PbTiO3/KNb0.5Sb0.5O3 interface on SrTiO3(001); a dielectric-dependent hybrid + SOC; valence-band edge of PbTiO3 above that of KNb0.5Sb0.5O3: 1.599 eV; theoretical bandgap of PbTiO3: 2.410 eV; theoretical bandgap of KNb0.5Sb0.5O3: 4.954 eV
CoRbSeCl6 (No. 1); hybrid DFT (HSE06); theoretical band-gap energy: 1.61 eV